First-principles data

| Compound | expt. | Method | Result |
|---|---|---|---|
| L-Mg2NF | density = 3.07 g/cm³ (tetragonal, X-ray density, powder X-ray diffraction) | r2SCAN+D3 | ρ 3.15 g/cm^3; formation energy ΔE_cp relative to the most competing phases 0 meV per atom |
| δ′-Al3Li | - | r2SCAN | electron-phonon coupling constant λ 0.377; electron mean free path (EMFP) at room temperature 18.59 nm |